[DFT-PBE] rhombohedral ScRu [R-3m]: unit-cell volume (hexagonal axes) = 99.53 Å³, number of formula units Z = 3